Simulation summary

At the r2SCAN+rVV10 level, C15H12CoN6O3 (No. 2) shows a m*_e (∥ layers) of 15 m_e, an electron effective mass m_n* (density of states) of 7.5 m_e, a N_c at 300 K of 5.2e+20 cm^-3, an energy separation to the next conduction band of the same spin of 0.09 eV, an energy separation to the opposite-spin conduction band minimum of 1.61 eV and a hole mass of 2.7 m_e.

At the HSE06 level, the (010) facet of FePd3Cu (No. 63) (8.9 Å thick film) (remark: doubtful: it includes the strain energy of another functional's geometry) shows a surface energy γ of 1.29 J m⁻².

According to rVV10, In2Ga2STe3 (P3m1) (+1.5% biaxial strain in the (0001) plane) has a softest optical mode frequency at q = 0 (negative if unstable) of 17.17 cm-1.

At the HSE06 level, holes trapped by the film itself in zirconium-aluminum-oxygen glass (18.2 at.% Zr, 18.2 at.% Al and 63.6 at.% O) (remark: this method missed its lab check; a learned potential made the glass; only 2 of 6 sites gave a value) shows a σ[ε_vert(+2→+1) − E_VBM] over sites of 0.45 eV.